DFT results

Calculations on beta-dichromium nitride (P-31m, no. 162) with WC yield a density of states within about 0.2 eV of the Fermi level of 1.055 states/eV per atom.